ZnInAl₁₀ in C2/m
functional: r2SCAN
unit cell volume: 399.0 Å³
number of atoms in the cell: 24

FeTe₅ in C2/m
functional: HSE06
remark: doubtful
conventional cell volume: 734.4 Å³
number of atoms in the cell: 24

BaMg₄PbSb₂ in P4/mmm
functional: HSEsol
conventional cell volume: 229.3 Å³
number of formula units Z: 1

LaH₂Cl in C2/m
functional: HSE06+D3
unit cell volume (16 atoms): 278.0 Å³

RuAl₅Cu in P6̄m2
functional: PBE
remark: doubtful: the k-mesh, or the interpolation on it, may be too coarse
unit cell volume: 213.0 Å³
number of atoms in the cell: 14

Cd2SnS2Te in P3m1
functional: vdW-DF-cx
conventional cell volume (6 atoms): 185.4 Å³
volume per atom: 30.89 Å³

L12 Fe₃Ni
functional: PET-OMat-S (machine-learned potential)
cell volume (4 atoms): 41.78 Å³

HfZrTaN₃ in P3m1
functional: r2SCAN
unit-cell volume (Z = 2): 136.9 Å³

ZnInGaTe₂S₂ in P1
functional: MACE-MPA-0 (machine-learned potential)
volume of the conventional unit cell: 198.8 Å³
number of atoms in the cell: 7

InGeTe₃ in P3̄1m
functional: r2SCAN+rVV10
unit cell volume (Z = 2): 320.7 Å³

Hf₃Ag in P4/mmm
functional: r2SCAN
volume of the unit cell: 83.22 Å³
number of formula units Z: 1

YAlF₆ in Fm3̄m
functional: PBEsol
unit-cell volume: 501.8 Å³
number of atoms in the cell: 32

NiRuAl₃ in Cmcm
functional: r2SCAN+rVV10
conventional cell volume (20 atoms): 260.3 Å³

EuPtGa in Pnma
functional: PBE+U
unit-cell volume: 262.1 Å³
number of atoms in the cell: 12

MnCoFe₂Pd₆Ni₆ in I4mm
functional: PBEsol
unit cell volume: 395.4 Å³
number of atoms in the cell: 32

silica in Cc
functional: Tersoff (force field)
volume of the conventional unit cell: 379.4 Å³
number of atoms in the cell: 24

InGaO₂ in R3̄m
functional: r2SCANh
cell volume V (hexagonal axes, 12 atoms): 149.9 Å³

In₃Hf₆N₄ in P6̄m2
functional: r2SCAN
cell volume V: 206.8 Å³
number of atoms in the cell: 13
volume per atom: 15.91 Å³

MgZn₃S₂Te₂ in R3m
functional: PET-OMAD-S+D3(BJ) (machine-learned potential)
volume of the conventional unit cell (hexagonal axes): 566.2 Å³
number of formula units Z: 3

brannerite-type manganese metavanadate
functional: r2SCAN+U
unit cell volume (18 atoms): 203.0 Å³

CdZn₃SeTe₂S in Pm
functional: LDA
unit-cell volume: 196.5 Å³
number of formula units Z: 1

Ta₄WC₄ in I4/m
functional: r2SCAN
unit-cell volume: 213.3 Å³
number of atoms in the cell: 18

Mg2BrI3 in Pm
functional: r2SCAN+D3(BJ)
cell volume V (6 atoms): 196.0 Å³
volume per atom: 32.67 Å³

CsKCa₂P₂ in P4mm
functional: r2SCAN
cell volume: 200.3 Å³
number of atoms in the cell: 6

C40 tantalum disilicide in P6₄22
functional: r2SCAN
unit cell volume: 129.9 Å³
number of atoms in the cell: 9

YSc₂InN₄ in Cmmm
functional: sX-LDA
unit-cell volume (16 atoms): 194.1 Å³
volume per atom: 12.13 Å³

Zr₃SnO₈ in P4̄3m
functional: rigid-ion Morse (force field)
cell volume V (12 atoms): 133.2 Å³
volume per atom: 11.10 Å³

purple plague (AuAl₂) in Fm3̄m
functional: MACE-MPA-0 (machine-learned potential)
cell volume (12 atoms): 222.6 Å³

Li₃BiO₄ in I4̄2m
functional: PET-OMat-S (machine-learned potential)
unit cell volume: 199.8 Å³
number of atoms in the cell: 16

PbCaO₂ in P6̄m2
functional: PBE
unit cell volume (4 atoms): 64.43 Å³

KY₂Ge₂Te₂ in R3̄m
functional: r2SCAN+rVV10
volume of the conventional unit cell (hexagonal axes, Z = 3): 600.0 Å³
volume per atom: 28.57 Å³

LuHfSbO₆ in P312
functional: HSE06
cell volume (9 atoms): 116.2 Å³